Calculated properties

Ca$_2$Rh$_2$Al (Immm, orthorhombic) by phonons alone in r²SCAN, at 300 K => electronic mean free path ℓ at room temperature 11.9 nm, phonon contribution to the electrical resistivity at room temperature 12.61 micro-ohm cm